Ba4H4ICl3 in I4mm | DFT (r2SCAN) | volume of the conventional unit cell (Z = 2) 601.1 Å³
Fe2CoPd3 in P2/m, #10 | optPBE-vdW | volume of the conventional unit cell (Z = 1) 82.78 Å³
KVTeO6 in Ima2, #46 | r2SCAN+U | volume of the conventional unit cell (Z = 4) 522.4 Å³
NHF6 in R3m, #160 | r2SCAN+rVV10 | volume of the conventional unit cell (hexagonal axes) 291.6 Å³ | number of formula units Z 3 | volume per atom 12.15 Å³
CuPtO3 in R-3, #148 | DFT (PBEsol) | volume of the conventional unit cell (hexagonal axes, 30 atoms) 318.2 Å³
KGeH2 in P1 | DFT (r2SCAN) | volume of the conventional unit cell (Z = 2) 157.4 Å³
NaHF2 in R-3m, #166 | PET-MAD-S 1.6+D3(BJ) (machine-learned potential) | volume of the conventional unit cell (hexagonal axes, 12 atoms) 137.5 Å³
CrNiF6 in R-3, #148 | DFT (r2SCAN) | volume of the conventional unit cell (hexagonal axes, Z = 3) 273.8 Å³
LiO2 in I4/mmm | optB86b-vdW | volume of the conventional unit cell (Z = 2) 61.14 Å³ | volume per atom 10.19 Å³
TiTe in P4/nmm | DFT (r2SCAN) | volume of the conventional unit cell (4 atoms) 122.2 Å³
CuGeP2 in I-42d, #122 | DFT (r2SCAN) | volume of the conventional unit cell 297.2 Å³ | number of atoms in the cell 16
Pd12Au6Sn in R-3, #148 | DFT (r2SCAN) | volume of the conventional unit cell (hexagonal axes, 57 atoms) 907.4 Å³
Fe6Co3Pd in P4/mmm, #123 | DFT (r2SCAN) | volume of the conventional unit cell 120.3 Å³ | number of formula units Z 1
GaI2 in Cm, #8 | r2SCAN+rVV10 | volume of the conventional unit cell (Z = 4) 487.6 Å³
AuRhCuZn in F-43m, #216 | PET-OMat-S (machine-learned potential) | volume of the conventional unit cell 228.3 Å³ | number of atoms in the cell 16
Rb4MoS4 in P-43m | DFT-LDA | volume of the conventional unit cell (9 atoms) 269.2 Å³
Ti3MoSi2 in Cmmm, #65 | DFT (PBEsol) | volume of the conventional unit cell (12 atoms) 175.0 Å³
CoTe2 in P-3m1, #164 | r2SCAN+rVV10 | volume of the conventional unit cell 67.41 Å³ | number of atoms in the cell 3
In2SeS in C2/c | r2SCAN+rVV10 | volume of the conventional unit cell 769.3 Å³ | number of atoms in the cell 32
InSeI in C2/m, #12 | BEEF-vdW | volume of the conventional unit cell 492.4 Å³ | number of formula units Z 4 | volume per atom 41.04 Å³
La2Ag3Ni3Al4 in Amm2, #38 | vdW-DF-C09 | volume of the conventional unit cell (24 atoms) 426.8 Å³
Ga2AlP2N in I-4m2, #119 | DFT-LDA | volume of the conventional unit cell (Z = 2) 199.5 Å³
ordered In0.5Ga0.25Al0.25As in Pmm2, #25 | CHGNet 0.3.0 (machine-learned potential) | volume of the conventional unit cell 211.9 Å³ | number of atoms in the cell 8
GdIBrCl in P-1, #2 | r2SCAN+D4 | volume of the conventional unit cell 304.1 Å³ | number of atoms in the cell 8 | volume per atom 38.01 Å³
InGa2N2Sb in P3m1 | r2SCAN+rVV10 | volume of the conventional unit cell 110.1 Å³ | number of atoms in the cell 6
PdCuSc2 in Fm-3m | PET-OMAD-S (machine-learned potential) | volume of the conventional unit cell (16 atoms) 272.1 Å³ | volume per atom 17.01 Å³
YPdZn4 in R3m, #160 | MACE-MPA-0 (machine-learned potential) | volume of the conventional unit cell (hexagonal axes, 18 atoms) 307.4 Å³ | volume per atom 17.08 Å³
BaCaTi2O6 in R3, #146 | rigid-ion Morse (force field) | volume of the conventional unit cell (hexagonal axes) 407.1 Å³ | number of formula units Z 3
Nb3Cu in Pm-3m, #221 | PET-OMat-S (machine-learned potential) | volume of the conventional unit cell (4 atoms) 67.50 Å³
Ga4N3P in P-43m | r2SCAN+D3(BJ)-ATM | volume of the conventional unit cell 106.1 Å³ | number of formula units Z 1
ZrTe in P63/mmc, #194 | DFT (r2SCAN) | volume of the conventional unit cell 290.6 Å³ | number of formula units Z 6 | volume per atom 24.22 Å³
Ru2Te3 in R-3 | SevenNet-0 (machine-learned potential) | volume of the conventional unit cell (hexagonal axes, Z = 6) 688.9 Å³